First-principles data

| Formula | Space group | Method | ΔEf [eV/atom] | experiment |
|---|---|---|---|---|
| chalcopyrite ZnGeAs2 | I-42d | OFR2 | -0.19 | formation enthalpy = -73.2 kJ/mol, or -0.19 eV/atom |
| LaTiN2 | P4/nmm | r2SCAN | -1.69 | - |